First-principles data

ZrNiAs [P6<sub>3</sub>/mmc, hexagonal]
functional: r2SCAN
Zr 4d orbital occupancy per atom: 3.2
normalized first moment of the occupied Zr 4d projected density of states about E<sub>F</sub>: -3.15 eV
Ni 3d orbital occupancy per atom: 8.8
normalized first moment of the occupied Ni 3d projected density of states about E<sub>F</sub>: -2.52 eV
As 4s orbital occupancy per atom: 1.5
normalized first moment of the occupied As 4s projected density of states about E<sub>F</sub>: -12.56 eV

Fe<sub>14</sub>CoSi [Cmmm, orthorhombic], neutral iron vacancy (V<sub>Fe</sub>) (site 1 of 6), 32-atom cell
functional: PBEsol+DMFT
maximum PM-phase persistent d-shell moment: 2.043 Bohr magnetons
max. instantaneous d moment: 2.494 Bohr magnetons

ZrGaAl<sub>2</sub> [I4/mmm, tetragonal]
functional: r2SCAN
unit-cell edge length a: 3.911 Å
c-axis length: 9.128 Å
calculated density: 5.112 g/cm^3
avg. NN distance r<sub>NN</sub>: 2.766 Å

ScAsS3 [Pnma], Ni on Sc's site
functional: HSE06
(+/0) CTL above the VBM: 0.35 eV
(+/0) CTL below the CBM: 1.24 eV
(0/−) CTL above the VBM: 0.65 eV
(0/−) CTL below the CBM: 0.94 eV

Li<sub>2</sub>Ag<sub>2</sub>Al [C2/m, monoclinic]
functional: r2SCAN
reflectivity for light of wavelength 450 nm: 77 %
reflectivity for light of wavelength 550 nm: 84 %
reflectivity for light of wavelength 633 nm: 84 %
reflectivity for light of wavelength 650 nm: 84 %

C<sub>32</sub>H<sub>20</sub>CrF<sub>10</sub>O<sub>4</sub>P<sub>2</sub> [P-1, triclinic]
functional: r2SCAN+rVV10
Cr 3d orbital occupancy per atom: 5.5
centre of gravity of the occupied Cr 3d states with respect to the top of the valence band: -1.44 eV
H 1s orbital occupancy per atom: 0.7
centre of gravity of the occupied H 1s states with respect to the top of the valence band: -6.02 eV
C 2p orbital occupancy per atom: 2.6
centre of gravity of the occupied C 2p states with respect to the top of the valence band: -5.22 eV

CuMnSnS<sub>4</sub> [Imma, orthorhombic]
functional: r2SCAN
⟨q<sub>Bader</sub>⟩(Cu): 0.62 e
⟨q<sub>Bader</sub>⟩(Mn): 1.33 e
⟨q<sub>Bader</sub>⟩(Sn): 1.68 e
⟨q<sub>Bader</sub>⟩(S): -0.91 e

NbV2W [Fm-3m]
functional: r2SCAN
abs. cross section per particle volume (small sphere in water, 400–700 nm): 10 μm²/μm³
abs. cross section per particle volume (small sphere in water, 700–1350 nm): 5.6 μm²/μm³

C<sub>10</sub>H<sub>22</sub>CoN<sub>4</sub>O<sub>16</sub>P<sub>4</sub> [P-1, triclinic]
functional: r2SCAN+U+rVV10
energy above the hull (EAH): 194 meV atom⁻¹
calculated density: 2.06 g/cm^3

orthorhombic cesium sulfide (001) on a rhombohedral calcium stannate (10-14) substrate
functional: r2SCAN+rVV10 with HSE06 band edges
valence band discontinuity ΔE<sub>v</sub> (positive if higher in Cs<sub>2</sub>S): 2.06 eV
conduction band discontinuity ΔE<sub>c</sub> (positive if higher in Cs<sub>2</sub>S): 0.471 eV

Mg9GaSn2 [P4/mmm]
functional: r2SCAN
abs. cross section per particle volume (small sphere in water, 400–700 nm): 7.9 μm²/μm³
abs. cross section per particle volume (small sphere in water, 700–1350 nm): 3.7 μm²/μm³

Pd<sub>4</sub>InSe<sub>8</sub> [F-43m, cubic]
functional: r2SCAN
average Bader volume per Pd atom: 16.1 Å^3
average Bader volume per In atom: 22.8 Å^3
average Bader volume per Se atom: 27.6 Å^3